Calculated properties

Within r2SCAN+U, SrMn(BO3)2 (R-3) is found to have a total magnetic moment per atom of 0.0 μB per atom.

Within r2SCAN+U, CoPdZrO6 (P21) (remark: the magnetic order is undecided) is found to have a total magnetic moment per atom of 0.1 μB per atom.

Within DFT (PBEsol), Fe2Te3 (R-3) is found to have a total magnetic moment per atom of 0.4 μB per atom.

Within DFT (r2SCAN), TiCoGe (P-62m) is found to have a total magnetic moment per atom of 0.0 μB per atom.

Mg6ZnFeO8 (Cmmm) was studied in r2SCAN+U, where its total magnetic moment per atom equals 0.0 μB per atom.

Fr2KCu2Cl6 (C2/m) was studied in r2SCAN+rVV10, where its total magnetic moment per atom equals 0.1 μB per atom.

CaLa3Ge2 (Pmc21) was studied in DFT (r2SCAN), where its total magnetic moment per atom equals 0.5 μB per atom.

VAg8 (I4/mmm) (magnetic moments reversed on every other (001) plane) was studied in DFT (r2SCAN), where its total magnetic moment per atom equals 0.0 μB per atom.

Within DFT (r2SCAN), SrV2O4Se2 (P1) (remark: the magnetic order is undecided) is found to have a total magnetic moment per atom of 0.3 μB per atom.

Within DFT (r2SCAN), MnBe2 (P63/mmc) is found to have a total magnetic moment per atom of 0.0 μB per atom.

PrFe2Si2 (I4/mmm) was studied in MS0, where its total magnetic moment per atom equals 0.7 μB per atom.

Within r2SCAN+D3(BJ), TiHf2NbO8 (C222) is found to have a total magnetic moment per atom of 0.1 μB per atom.

YPaO4 (Fd-3m) was studied in DFT (r2SCAN), where its total magnetic moment per atom equals 0.0 μB per atom.

Within DFT (r2SCAN), Co3Pt (Pmmn) is found to have a total magnetic moment per atom of 1.5 μB per atom.

AgCrTiSe4 (Ima2) was studied in DFT (r2SCAN), where its total magnetic moment per atom equals 0.0 μB per atom.

Within r2SCAN+rVV10, Sr2MnSnO6 (I4/m) is found to have a total magnetic moment per atom of 0.3 μB per atom.

Within HSE06+D3, BaCuAuO4 (C2/m) is found to have a total magnetic moment per atom of 0.0 μB per atom.

Within DFT (r2SCAN), CaAlF6 (Fm-3m) is found to have a total magnetic moment per atom of 0.1 μB per atom.

Within DFT (PBEsol), ZrCuF6 (Fm-3m) (on the lattice of ZrAuF6) is found to have a total magnetic moment per atom of 0.1 μB per atom.

Within DFT (r2SCAN), FeNiRh4Al2 (P4/mmm) is found to have a total magnetic moment per atom of 0.8 μB per atom.

SrCoSb2 (P21/m) was studied in r2SCAN+rVV10, where its total magnetic moment per atom equals 0.0 μB per atom.

Within r2SCAN+rVV10, FeTe (C2/m) (remark: the magnetic order is undecided) is found to have a total magnetic moment per atom of 1.4 μB per atom.

Rb2WBr2Cl4 (I4/mmm) was studied in r2SCAN+U+rVV10, where its total magnetic moment per atom equals 0.0 μB per atom.

Within r2SCAN+rVV10, Rb3CeAc2Se6 (C2/m) is found to have a total magnetic moment per atom of 0.1 μB per atom.

CdSnTeO6 (P312) was studied in hybrid DFT (HSE06), where its total magnetic moment per atom equals 0.0 μB per atom.

Ti5B4C3 (P-3m1) was studied in DFT (r2SCAN), where its total magnetic moment per atom equals 0.0 μB per atom.

Ce2AsBr2 (P-3m1) was studied in r2SCAN+rVV10, where its total magnetic moment per atom equals 0.0 μB per atom.

Ag6TiF12 (R-3) was studied in DFT (r2SCAN), where its total magnetic moment per atom equals 0.1 μB per atom.

monoclinic wolframite-type CuWO4 (P2/c) was studied in hybrid DFT (HSE06) (remark: not the ground state), where its total magnetic moment per atom equals 0.2 μB per atom.

Sc4NbGa3 (I4/mcm) was studied in DFT (r2SCAN), where its total magnetic moment per atom equals 0.0 μB per atom.

Co2RuAlC (P4/mmm) was studied in DFT (r2SCAN), where its total magnetic moment per atom equals 0.0 μB per atom.

Within r2SCAN+U, Tl5Pu3O12 (P-62m) is found to have a total magnetic moment per atom of 0.2 μB per atom.